{"formula": "SrAu2Zn", "sg": "R-3m", "xc": "r2SCAN meta-GGA", "volume [Å³/atom]": 23.4}